At the r2SCAN+rVV10 level, PaOI<sub>2</sub> in R3m (remark: the magnetic order is undecided) shows a total magnetic moment per formula unit of 1.0 μB.
At the DFT (r2SCAN) level, Ca<sub>2</sub>TiPt<sub>7</sub>As<sub>2</sub>P in I-4m2 shows a total magnetic moment per formula unit of 0.00 μB.